According to DFT-HSE06, Cs6PbBr8 (R-3) has a calculated minimum direct band gap of 4.97 eV, a calculated fundamental gap including spin–orbit effects of 4.10 eV and a calculated minimum vertical band gap in the presence of SOC of 4.13 eV.

According to r2SCAN+rVV10, triclinic C10H11NO3S (P-1) has a calculated minimum direct band gap of 3.71 eV.

At the DFT-HSE06 level, tetragonal rhenium tetrafluoride (ReF4) (I4/mmm) shows a calculated minimum direct band gap of 3.03 eV and a calculated fundamental gap including spin–orbit effects of 2.97 eV.

According to DFT-HSE06, monoclinic sodium lithium lead oxide Na2Li2PbO4 (C2/m) has a calculated minimum direct band gap of 3.02 eV, a calculated fundamental gap including spin–orbit effects of 2.88 eV and a calculated minimum vertical band gap in the presence of SOC of 3.02 eV.

According to DFT-HSE06, monoclinic Cl4 Cs1 F1 (C2/m) has a calculated minimum direct band gap of 3.87 eV and a calculated fundamental gap including spin–orbit effects of 3.80 eV.

At the DFT-HSE06 level, K2S3O6 (Pnma) shows a calculated minimum direct band gap of 5.07 eV and a calculated fundamental gap including spin–orbit effects of 5.07 eV.

According to DFT-HSE06, rhombohedral Ge1 Sb1 Te3 (R-3) has a calculated minimum direct band gap of 0.54 eV.

According to r2SCAN+rVV10, orthorhombic C17H18OS2 (Iba2) has a calculated minimum direct band gap of 3.29 eV.

According to GW (G0W0 from r2SCAN), cubic F6 O6 Sb4 Zn3 (I-43m) has a calculated minimum direct band gap of 5.70 eV, a QP weight at the VBM of 0.80, a Z_CBM of 0.84, a calculated fundamental gap including spin–orbit effects of 5.66 eV and a calculated minimum vertical band gap in the presence of SOC of 5.66 eV.

At the DFT-HSE06 level, monoclinic lanthanum bismuth oxide LaBiO4 (C2/c) shows a calculated minimum direct band gap of 2.47 eV.

According to DFT-r2SCAN, monoclinic thallium copper plutonium sulfide Tl2Cu2PuS4 (C2/m) has a calculated minimum direct band gap of 0.45 eV.

According to DFT-HSE06, C16H24MgN2O8 (P-1) has a calculated minimum direct band gap of 4.76 eV and a calculated fundamental gap including spin–orbit effects of 4.72 eV.

According to DFT-HSE06, monoclinic mercury manganese oxide Hg2Mn3O8 (C2/m) has a calculated minimum direct band gap of 2.82 eV and a calculated fundamental gap including spin–orbit effects of 2.66 eV.

At the DFT-HSE06 level, trigonal rubidium gallium vanadium fluoride RbGaVF6 (P312) shows a calculated minimum direct band gap of 3.17 eV.

According to DFT-r2SCAN, trigonal B6 Li1 N4 (P-3m1) has a calculated minimum direct band gap of 0.38 eV.

According to r2SCAN+rVV10, SiSe2 (I4/mcm) has a calculated minimum direct band gap of 1.91 eV.

At the DFT-HSE06 level, monoclinic cesium sodium molybdenum fluoride CsNa2MoF6 (P2_1/c) shows a calculated minimum direct band gap of 3.93 eV.

According to DFT-HSE06, monoclinic C14H12CdN8S2 (C2/c) has a calculated minimum direct band gap of 4.67 eV and a calculated fundamental gap including spin–orbit effects of 4.63 eV.

According to DD-RSH-CAM, B-type samarium oxide (on the r2SCAN structure) (remark: 4f levels left out) has a calculated minimum direct band gap of 6.63 eV. When Sm2O3 (B-form, C2/m) is measured, the optical gap is 5.04 eV (film, 298 K, UV absorption edge).

At the HSE06+D3 level, tetragonal Be2 Po1 Te1 (P-4m2) shows a calculated minimum direct band gap of 2.22 eV, a calculated fundamental gap including spin–orbit effects of 1.26 eV and a mass density of 6.58 g/cc.

According to DFT-HSE06, Sr3Ga2As4 (C2/m) has a calculated minimum direct band gap of 0.26 eV, a calculated fundamental gap including spin–orbit effects of 0.14 eV and a calculated minimum vertical band gap in the presence of SOC of 0.26 eV.

According to DFT-HSE06, monoclinic Cl1 Cs1 F2 Tl2 (P2_1/m) has a calculated minimum direct band gap of 4.42 eV, a calculated fundamental gap including spin–orbit effects of 3.90 eV and a calculated minimum vertical band gap in the presence of SOC of 4.18 eV.

According to DFT-HSE06, orthorhombic lithium rhodium tin oxide LiRhSnO4 (Imma) has a calculated minimum direct band gap of 3.40 eV, a calculated fundamental gap including spin–orbit effects of 3.39 eV and a calculated minimum vertical band gap in the presence of SOC of 3.39 eV.

At the DFT-HSE06 level, La2CuInS5 (Pnma) shows a calculated minimum direct band gap of 1.87 eV and a calculated fundamental gap including spin–orbit effects of 1.83 eV.

According to r2SCAN+rVV10, monoclinic Ag2 S3 Sn1 Te1 Zn1 (Cm) has a calculated minimum direct band gap of 0.33 eV.

At the DFT-HSE06 level, tetragonal barium calcium titanium oxide BaCaTi2O6 (I4mm) shows a calculated minimum direct band gap of 3.59 eV.

According to DFT-HSE06, CsNaAsCl6 (P312) has a calculated minimum direct band gap of 1.05 eV.

According to HSE06+D3, CuPt-ordered Ga2AsP (R3m) has a calculated minimum direct band gap of 2.02 eV, a calculated fundamental gap including spin–orbit effects of 1.87 eV, a mass density of 4.89 g/cc and an energy relative to competing phases of 12 meV atom⁻¹. In experiments on GaP0.5As0.5 (alloy, F-43m), the smallest direct gap is 2.04 eV (polycrystal, 1e+17 carriers per cm³, 300 K, electroreflectance) and the band gap is 2.05 eV.

According to DFT-HSE06, Y2O2S (P63/mmc) has a calculated minimum direct band gap of 4.13 eV.

At the r2SCAN+rVV10 level, triclinic C17H14FeO3 (P-1) shows a calculated minimum direct band gap of 2.55 eV.

At the DFT-HSE06 level, monoclinic As1 N1 Sr2 Zn1 (P2_1/m) shows a calculated minimum direct band gap of 1.61 eV and a calculated fundamental gap including spin–orbit effects of 1.50 eV.

According to DFT-r2SCAN, Rb2IrF6 (P-3m1) has a calculated minimum direct band gap of 0.62 eV.